| formula | space group | theory | heat capacity at constant pressure at 300 K by r2SCAN [J/(mol K)] | experiment |
|---|---|---|---|---|
| LuNiCd5 | Cmcm, #63 | r²SCAN, quasi-harmonic to first order, at constant pressure, with the electrons' part, if any | 179.2 | - |
| AcTeBr | P4/nmm, #129 | r²SCAN+rVV10, quasi-harmonic to first order, at constant pressure, with the electrons' part, if any | 75.0 | - |
| CaSiP2 | P212121 | r²SCAN, quasi-harmonic to first order, at constant pressure, with the electrons' part, if any | 86.4 | - |
| RbLaO2 | R-3m | r²SCAN, quasi-harmonic to first order, at constant pressure | 92.4 | - |
| La2MgNi2 | P4/mbm, #127 | r²SCAN, quasi-harmonic to first order, at constant pressure, with the electrons' part, if any | 127.0 | - |
| La2Rh3Si5 | Ibam, #72 | r²SCAN, quasi-harmonic to first order, at constant pressure, with the electrons' part, if any | 234 | - |
| HgTl3Bi | I4mm, #107 | r²SCAN+rVV10, quasi-harmonic to first order, at constant pressure, with the electrons' part, if any | 134.0 | - |
| marcasite-type RuSb2 | Pnnm | r²SCAN, quasi-harmonic to first order, at constant pressure | 71.7 | - |
| chalcopyrite AgInS2 | I-42d | r²SCAN, quasi-harmonic to first order, at constant pressure | 92.8 | - |
| Tm2Ir9B6 | P6/mmm, #191 | r²SCAN, quasi-harmonic to first order, at constant pressure, with the electrons' part, if any | 357 | - |
| KOH·2H2O | P4mm, #99 | r²SCAN+rVV10, quasi-harmonic to first order, at constant pressure | 121.5 | - |
| Lu2Si2O7 | C2/m, #12 | r²SCAN, quasi-harmonic to first order, at constant pressure | 188 | - |
| LBO (LiB3O5) | - | r²SCAN, quasi-harmonic to first order, at constant pressure, with the electrons' part, if any | 117.9 | heat capacity = 126.5 J/(mol K) (single crystal, 298 K) |
| Dy2Pd3Ga5 | Ibam | r²SCAN, quasi-harmonic to first order, at constant pressure, with the electrons' part, if any | 247 | - |
| Rb2NaYF6 | I4/m, #87 | r²SCAN+rVV10, quasi-harmonic to first order, at constant pressure | 236 | - |
| Ag2ZnBr4 | Fd-3m, #227 | r²SCAN+rVV10, quasi-harmonic to first order, at constant pressure | 173.6 | - |
| zinc-blende BeSe | - | r²SCAN, quasi-harmonic to first order, at constant pressure, with the electrons' part, if any | 40.0 | - |
| CsKMg2F6 | P4/mmm | r²SCAN, quasi-harmonic to first order, at constant pressure, with the electrons' part, if any | 226 | - |
| TiWRe2 | Fm-3m | r²SCAN, quasi-harmonic to first order, at constant pressure | 94.0 | - |
| NaLi2Br3 | P-3m1, #164 | r²SCAN, quasi-harmonic to first order, at constant pressure | 159.0 | - |
| rock-salt SnAs | Fm-3m, #225 | r²SCAN+rVV10, quasi-harmonic to first order, at constant pressure | 50.8 | - |